Q: What does r2SCAN + spin-orbit coupling give for electrons in In₃AlSb₄ [P4̄3m] (remark: The undoped crystal's own electrons and holes change the coefficient by 10 μV/K or more up to 10¹⁸ per cm³ at 900 K, and the second set's often at heavier doping and lower temperature too. Those values hang on the gap, and on giving electrons and holes the same relaxation time. r2SCAN usually makes a gap too narrow. HSE06 gives these bands a gap of 0.60 eV)?
A: The highest power factor over relaxation time (300 K) is 7.0 ×10¹⁰ W/(m K² s), the highest power factor over relaxation time (600 K) is 23 ×10¹⁰ W/(m K² s) and the highest power factor over relaxation time (900 K) is 46 ×10¹⁰ W/(m K² s).

Task: estimate the r2SCAN + spin-orbit coupling result for holes in Na₂AgSb [Cmcm] (remark: The undoped crystal's own electrons and holes change the coefficient by 10 μV/K or more up to 10¹⁸ per cm³ at 900 K, and the second set's often at heavier doping and lower temperature too. Those values hang on the gap, and on giving electrons and holes the same relaxation time. r2SCAN usually makes a gap too narrow. HSE06 gives these bands a gap of 0.99 eV).
Answer: highest power factor over relaxation time (with a coefficient of at least 100 microvolt per K, 300 K) 9.1 ×10¹⁰ W/(m K² s)

Q: What does r2SCAN + spin-orbit coupling give for holes in Ba₂SrSnO [Imma] (remark: The undoped crystal's own electrons and holes change the coefficient by 10 μV/K or more up to 10¹⁹ per cm³ at 300 K, up to 10²⁰ at 600 K and up to 10²⁰ at 900 K, and the second set's often at heavier doping and lower temperature too. Those values, of which some even have their sign reversed, hang on the overlap, and on giving electrons and holes the same relaxation time. r2SCAN can close a real gap. HSE06 gives these bands no gap)?
A: The highest power factor over relaxation time (300 K) is 4.0 ×10¹⁰ W/(m K² s), the highest power factor over relaxation time (600 K) is 13 ×10¹⁰ W/(m K² s) and the highest power factor over relaxation time (900 K) is 27 ×10¹⁰ W/(m K² s).

Task: estimate the r2SCAN + spin-orbit coupling result for electrons in SrIr₂P₂ [P3₂21] (remark: The undoped crystal's own electrons and holes change the coefficient by 10 μV/K or more up to 10¹⁸ per cm³ at 300 K, up to 10²⁰ at 600 K and up to 10²⁰ at 900 K, and the second set's often at heavier doping and lower temperature too. Those values hang on the gap, and on giving electrons and holes the same relaxation time. r2SCAN usually makes a gap too narrow. HSE06 gives these bands a gap of 0.51 eV).
Answer: highest power factor over relaxation time (300 K) 18 ×10¹⁰ W/(m K² s), highest power factor over relaxation time (600 K) 39 ×10¹⁰ W/(m K² s) and highest power factor over relaxation time (900 K) 48 ×10¹⁰ W/(m K² s)

Task: estimate the r2SCAN + spin-orbit coupling result for holes in yttrium oxyfluoride (YOF) [Pnma].
Answer: highest power factor over relaxation time (300 K) 35 ×10¹⁰ W/(m K² s), highest power factor over relaxation time (600 K) 69 ×10¹⁰ W/(m K² s) and highest power factor over relaxation time (900 K) 86 ×10¹⁰ W/(m K² s)

Q: What does r2SCAN + spin-orbit coupling give for holes in BaCa2Bi2 [P-3m1] (remark: The undoped crystal's own electrons and holes change the coefficient by 10 μV/K or more up to 10¹⁸ per cm³ at 900 K, and the second set's often at heavier doping and lower temperature too. Those values hang on the gap, and on giving electrons and holes the same relaxation time. r2SCAN usually makes a gap too narrow. HSE06 gives these bands a gap of 1.18 eV)?
A: The highest power factor over relaxation time (300 K) is 8.1 ×10¹⁰ W/(m K² s), the highest power factor over relaxation time (600 K) is 21 ×10¹⁰ W/(m K² s) and the highest power factor over relaxation time (900 K) is 29 ×10¹⁰ W/(m K² s).

Task: estimate the HSE06 + spin-orbit coupling result for electrons in CsNaTiO3 [Cmcm].
Answer: highest power factor over relaxation time (300 K) 6.6 ×10¹⁰ W/(m K² s), highest power factor over relaxation time (600 K) 16 ×10¹⁰ W/(m K² s) and highest power factor over relaxation time (900 K) 22 ×10¹⁰ W/(m K² s)

Q: What does r2SCAN + spin-orbit coupling give for electrons in Cs2S2 [Immm]?
A: The highest power factor over relaxation time (300 K) is 6.7 ×10¹⁰ W/(m K² s), the highest power factor over relaxation time (600 K) is 18 ×10¹⁰ W/(m K² s) and the highest power factor over relaxation time (900 K) is 28 ×10¹⁰ W/(m K² s).

Q: What does HSE06 + spin-orbit coupling give for electrons in LiIrSn4 [I4/mcm]?
A: The highest power factor over relaxation time (300 K) is 14 ×10¹⁰ W/(m K² s), the highest power factor over relaxation time (600 K) is 22 ×10¹⁰ W/(m K² s) and the highest power factor over relaxation time (900 K) is 21 ×10¹⁰ W/(m K² s).

Q: What does HSE06 give for electrons in TlTbS₂ [R3̄m]?
A: The highest power factor over relaxation time (with a coefficient of at least 100 microvolt per K, 300 K) is 17 ×10¹⁰ W/(m K² s).

Task: estimate the r2SCAN + spin-orbit coupling result for holes in Rb2SrP2O7 [C2/c] (remark: The holes are so heavy that they may hop rather than move in bands, which the calculation assumes).
Answer: highest power factor over relaxation time (300 K) 7.7 ×10¹⁰ W/(m K² s), highest power factor over relaxation time (600 K) 11 ×10¹⁰ W/(m K² s) and highest power factor over relaxation time (900 K) 10 ×10¹⁰ W/(m K² s)

Task: estimate the r2SCAN + spin-orbit coupling result for holes in Cs₂LiY(BH₄)₆ [Fm3̄].
Answer: highest power factor over relaxation time (300 K) 18 ×10¹⁰ W/(m K² s), highest power factor over relaxation time (600 K) 38 ×10¹⁰ W/(m K² s) and highest power factor over relaxation time (900 K) 50 ×10¹⁰ W/(m K² s)

Q: What does HSE06 + spin-orbit coupling give for holes in strontium selenite (SrSeO₃) [P2₁/m]?
A: The highest power factor over relaxation time (300 K) is 15 ×10¹⁰ W/(m K² s), the highest power factor over relaxation time (600 K) is 28 ×10¹⁰ W/(m K² s) and the highest power factor over relaxation time (900 K) is 36 ×10¹⁰ W/(m K² s).

Task: estimate the HSE06 + spin-orbit coupling result for electrons in CuSnSeF [P4/nmm].
Answer: highest power factor over relaxation time (with a coefficient of at least 100 microvolt per K, 300 K) 13 ×10¹⁰ W/(m K² s)

Task: estimate the r2SCAN + spin-orbit coupling result for electrons in BaSr₄S₅ [Immm].
Answer: highest power factor over relaxation time (300 K) 9.4 ×10¹⁰ W/(m K² s), highest power factor over relaxation time (600 K) 26 ×10¹⁰ W/(m K² s) and highest power factor over relaxation time (900 K) 48 ×10¹⁰ W/(m K² s)

Q: What does r2SCAN + spin-orbit coupling give for holes in zirconium titanate (ZrTiO₄) [P1]?
A: The highest power factor over relaxation time (300 K) is 5.9 ×10¹⁰ W/(m K² s), the highest power factor over relaxation time (600 K) is 14 ×10¹⁰ W/(m K² s) and the highest power factor over relaxation time (900 K) is 20 ×10¹⁰ W/(m K² s).

Task: estimate the r2SCAN + spin-orbit coupling result for electrons in monoclinic silicon pyrophosphate.
Answer: highest power factor over relaxation time (300 K) 3.0 ×10¹⁰ W/(m K² s), highest power factor over relaxation time (600 K) 7.9 ×10¹⁰ W/(m K² s) and highest power factor over relaxation time (900 K) 13 ×10¹⁰ W/(m K² s)

Task: estimate the HSE06 + spin-orbit coupling result for holes in Be2SnGeAs4 [I-4].
Answer: highest power factor over relaxation time (with a coefficient of at least 100 microvolt per K, 300 K) 5.8 ×10¹⁰ W/(m K² s), highest power factor over relaxation time (with a coefficient of at least 100 microvolt per K, 600 K) 24 ×10¹⁰ W/(m K² s) and highest power factor over relaxation time (with a coefficient of at least 100 microvolt per K, 900 K) 51 ×10¹⁰ W/(m K² s)

Task: estimate the r2SCAN + spin-orbit coupling result for electrons in Th3P4-type Th₃Sb₄ (remark: The undoped crystal's own electrons and holes change the coefficient by 10 μV/K or more up to 10¹⁹ per cm³ at 300 K, up to 10²⁰ at 600 K and up to 10²⁰ at 900 K, and the second set's often at heavier doping and lower temperature too. Those values, of which some even have their sign reversed, hang on the gap, and on giving electrons and holes the same relaxation time. r2SCAN usually makes a gap too narrow. HSE06 gives these bands a gap of 0.07 eV).
Answer: highest power factor over relaxation time (300 K) 4.3 ×10¹⁰ W/(m K² s), highest power factor over relaxation time (600 K) 14 ×10¹⁰ W/(m K² s) and highest power factor over relaxation time (900 K) 29 ×10¹⁰ W/(m K² s)

Q: What does r2SCAN + spin-orbit coupling give for holes in PtIn₆Si₂O₉ [Fm3̄m]?
A: The highest power factor over relaxation time (300 K) is 16 ×10¹⁰ W/(m K² s), the highest power factor over relaxation time (600 K) is 15 ×10¹⁰ W/(m K² s) and the highest power factor over relaxation time (900 K) is 16 ×10¹⁰ W/(m K² s).

Q: What does r2SCAN + spin-orbit coupling give for holes in Tb₂SnS₅ [Pbam] (remark: The undoped crystal's own electrons and holes change the coefficient by 10 μV/K or more up to 10¹⁹ per cm³ at 600 K and up to 10²⁰ at 900 K, and the second set's often at heavier doping and lower temperature too. Those values, of which some even have their sign reversed, hang on the gap, and on giving electrons and holes the same relaxation time. r2SCAN usually makes a gap too narrow. In the DFT code and without spin-orbit coupling, HSE06 gives these bands a gap of 0.93 eV)?
A: The highest power factor over relaxation time (300 K) is 7.8 ×10¹⁰ W/(m K² s), the highest power factor over relaxation time (600 K) is 17 ×10¹⁰ W/(m K² s) and the highest power factor over relaxation time (900 K) is 22 ×10¹⁰ W/(m K² s).

Task: estimate the r2SCAN + spin-orbit coupling result for electrons in LaGaO3 [Imma].
Answer: highest power factor over relaxation time (300 K) 2.7 ×10¹⁰ W/(m K² s), highest power factor over relaxation time (600 K) 7.3 ×10¹⁰ W/(m K² s) and highest power factor over relaxation time (900 K) 12 ×10¹⁰ W/(m K² s)

Task: estimate the r2SCAN + spin-orbit coupling result for holes in Y2GeTaN5 [Cmc21] (remark: The undoped crystal's own electrons and holes change the coefficient by 10 μV/K or more up to 10¹⁸ per cm³ at 600 K and up to 10¹⁹ at 900 K, and the second set's often at heavier doping and lower temperature too. Those values, of which some even have their sign reversed, hang on the gap, and on giving electrons and holes the same relaxation time. r2SCAN usually makes a gap too narrow. HSE06 gives these bands a gap of 1.14 eV).
Answer: highest power factor over relaxation time (with a coefficient of at least 100 microvolt per K, 300 K) 4.3 ×10¹⁰ W/(m K² s)

Task: estimate the r2SCAN + spin-orbit coupling result for holes in α-cadmium chromate.
Answer: highest power factor over relaxation time (with a coefficient of at least 100 microvolt per K, 300 K) 5.4 ×10¹⁰ W/(m K² s)

Task: estimate the r2SCAN + spin-orbit coupling result for electrons in BaAl(BO3)F2 [P63/m].
Answer: highest power factor over relaxation time (with a coefficient of at least 100 microvolt per K, 300 K) 2.8 ×10¹⁰ W/(m K² s)

Q: What does r2SCAN + spin-orbit coupling give for electrons in CoAsS [Pca21] (remark: The undoped crystal's own electrons and holes change the coefficient by 10 μV/K or more up to 10¹⁹ per cm³ at 900 K, and the second set's often at heavier doping and lower temperature too. Those values hang on the gap, and on giving electrons and holes the same relaxation time. r2SCAN usually makes a gap too narrow. HSE06 gives these bands a gap of 1.73 eV)?
A: The highest power factor over relaxation time (300 K) is 25 ×10¹⁰ W/(m K² s), the highest power factor over relaxation time (600 K) is 63 ×10¹⁰ W/(m K² s) and the highest power factor over relaxation time (900 K) is 92 ×10¹⁰ W/(m K² s).

Q: What does r2SCAN + spin-orbit coupling give for holes in HgCdTeSe [R3m] (remark: The undoped crystal's own electrons and holes change the coefficient by 10 μV/K or more up to 10¹⁹ per cm³ at 300 K, up to 10¹⁹ at 600 K and up to 10²⁰ at 900 K, and the second set's often at heavier doping and lower temperature too. Those values, of which some even have their sign reversed, hang on the overlap, and on giving electrons and holes the same relaxation time. r2SCAN can close a real gap. HSE06 gives these bands a gap of 0.10 eV)?
A: The highest power factor over relaxation time (with a coefficient of at least 100 microvolt per K, 300 K) is 3.4 ×10¹⁰ W/(m K² s).

Q: What does HSE06 + spin-orbit coupling give for holes in 2H-silicon?
A: The highest power factor over relaxation time (with a coefficient of at least 100 microvolt per K, 900 K) is 28 ×10¹⁰ W/(m K² s).

Task: estimate the HSE06 + spin-orbit coupling result for holes in NH₄NaPO₃F·H₂O [Pc] (remark: The holes are so heavy that they may hop rather than move in bands, which the calculation assumes).
Answer: highest power factor over relaxation time (300 K) 3.5 ×10¹⁰ W/(m K² s), highest power factor over relaxation time (600 K) 2.4 ×10¹⁰ W/(m K² s) and highest power factor over relaxation time (900 K) 1.7 ×10¹⁰ W/(m K² s)

Task: estimate the r2SCAN + spin-orbit coupling result for holes in CdZnSe₂ [Cm].
Answer: highest power factor over relaxation time (with a coefficient of at least 100 microvolt per K, 600 K) 23 ×10¹⁰ W/(m K² s)

Q: What does HSE06 + spin-orbit coupling give for holes in ZnSnO2 [C2/m]?
A: The highest power factor over relaxation time (300 K) is 13 ×10¹⁰ W/(m K² s), the highest power factor over relaxation time (600 K) is 18 ×10¹⁰ W/(m K² s) and the highest power factor over relaxation time (900 K) is 29 ×10¹⁰ W/(m K² s).

Q: What does r2SCAN + spin-orbit coupling give for electrons in CaPdP2O7 [Imma] (remark: The undoped crystal's own electrons and holes change the coefficient by 10 μV/K or more up to 10¹⁹ per cm³ at 600 K and up to 10²⁰ at 900 K, and the second set's often at heavier doping and lower temperature too. Those values, of which some even have their sign reversed, hang on the gap, and on giving electrons and holes the same relaxation time. r2SCAN usually makes a gap too narrow. HSE06 gives these bands a gap of 2.38 eV)?
A: The highest power factor over relaxation time (300 K) is 6.5 ×10¹⁰ W/(m K² s), the highest power factor over relaxation time (600 K) is 7.6 ×10¹⁰ W/(m K² s) and the highest power factor over relaxation time (900 K) is 6.8 ×10¹⁰ W/(m K² s).